DFT results

Formula, Symmetry, System, Functional, Energy to exchange two nearby atoms [eV]
AgF2O6S2, "P2_1/c, no. 14", "single F ↔ O site swap, charge: 0", r2SCAN meta-GGA, 0.20